{"formula": "Mg₂Ag₆Sn", "sg": "C2/m, monoclinic", "xc": "r²SCAN", "volume of the conventional unit cell (Z = 2) [Å³]": 328.0}
{"formula": "Li₇SbO₆", "sg": "R3, rhombohedral", "xc": "r²SCAN+SOC", "unit cell volume (hexagonal axes) [Å³]": 385.1, "number of atoms in the cell": 42}
{"formula": "Cd₂Mg₃ZnO₆", "sg": "P1, triclinic", "xc": "r²SCAN", "unit-cell volume [Å³]": 157.4, "number of formula units Z": 1}
{"formula": "ScZrGa2Ge2", "sg": "Amm2", "xc": "PET-OMAD-S (machine-learned potential)", "unit-cell volume (12 atoms) [Å³]": 208.4, "volume per atom [Å³]": 17.37}
{"formula": "Fe3Co2", "sg": "P4/mmm", "xc": "EAM (force field)", "cell volume (10 atoms) [Å³]": 114.4, "volume per atom [Å³]": 11.44}
{"formula": "Cu₆Cd₃Sb₄Se₁₂", "sg": "R3, rhombohedral", "xc": "r²SCAN", "cell volume (hexagonal axes, 75 atoms) [Å³]": 1874}
{"formula": "MgAgCu", "sg": "Imma, orthorhombic", "xc": "PET-MAD-S 1.6 (machine-learned potential)", "unit cell volume (12 atoms) [Å³]": 198.6}
{"formula": "Nb₆MnGa₂", "sg": "P6̄2m, hexagonal", "xc": "r²SCAN", "unit cell volume (Z = 1) [Å³]": 150.8}
{"formula": "TiNb", "sg": "P2₁/m, monoclinic", "xc": "r²SCAN", "cell volume [Å³]": 211.4, "number of formula units Z": 6, "volume per atom [Å³]": 17.62}
{"formula": "NbS₂Cl₂", "sg": "C2/m, monoclinic", "xc": "optB86b-vdW", "volume of the conventional unit cell (20 atoms) [Å³]": 431.6}
{"formula": "Hf3Zr9O4", "sg": "R32", "xc": "r²SCAN", "unit cell volume (hexagonal axes, 48 atoms) [Å³]": 852.5}
{"formula": "LiNiRuF₆", "sg": "R3, rhombohedral", "xc": "r²SCAN+rVV10", "volume of the conventional unit cell (hexagonal axes) [Å³]": 300.5, "number of atoms in the cell": 27}